Simulation summary

formula & space group & method & C$_{abs}$/V of a small sphere in water (400–700 nm) [μm²/μm³] & C$_{abs}$/V of a small sphere in water (700–1350 nm) [μm²/μm³] \\
\hline
type-I clathrate Ba$_4$Si$_{23}$ & - & DFT (r2SCAN) & 6.7 & 11 \\
Zr$_2$Ni$_3$Al$_5$ & No. 36 & DFT (r2SCAN) & 15 & 5.3 \\